With PBEsol+DMFT, we obtain for tetragonal Ni4 Rh1 [No. 139] ((001) in-plane biaxial strain of -1%) a Sommerfeld coefficient γ of 56.15 mJ/(mol K²).
With PBEsol+DMFT, we obtain for Ti2NiPtAl10 [I4/mmm] a Sommerfeld coefficient γ of 21.08 mJ/(mol K²).
With PBEsol+DMFT, we obtain for orthorhombic Co4 Ga3 V1 [No. 63] a Sommerfeld coefficient γ of 42.040 mJ/(mol K²).
Calculations on trigonal Al3 Fe2 [No. 164] with PBEsol+DMFT (remark: not the ground state) yield a Sommerfeld coefficient γ of 47.030 mJ/(mol K²).
With PBEsol+DMFT, we obtain for cubic Ni1 Pt7 [No. 225] (-3% [111] uniaxial strain, lateral dimensions fixed) a Sommerfeld coefficient γ of 37.344 mJ/(mol K²).
Calculations on cubic Cu1 Ni1 Te1 [No. 216] ((001) in-plane biaxial strain of -2%) with PBEsol+DMFT yield a Sommerfeld coefficient γ of 4.359 mJ/(mol K²).
With PBEsol+DMFT, we obtain for Co5Pt2 [C2/m] a Sommerfeld coefficient γ of 108.57 mJ/(mol K²).
With PBEsol+DMFT, we obtain for trigonal S3 Se1 Sn1 V1 [No. 156] a Sommerfeld coefficient γ of 20.820 mJ/(mol K²).
Calculations on orthorhombic Ba4 Ni1 [No. 43] with PBEsol+DMFT yield a Sommerfeld coefficient γ of 9.160 mJ/(mol K²).
Calculations on trigonal N1 Nb1 Ta1 [No. 157] with PBEsol+DMFT yield a Sommerfeld coefficient γ of 2.784 mJ/(mol K²).
Experiment gives Mn (cubic) a Sommerfeld coefficient of 14 mJ/(mol K²). With PBEsol+DMFT, we obtain for Mn [P63/mmc] a Sommerfeld coefficient γ of 4.190 mJ/(mol K²).
With PBEsol+DMFT, we obtain for TaRuNi4 [F-43m] a Sommerfeld coefficient γ of 52.308 mJ/(mol K²).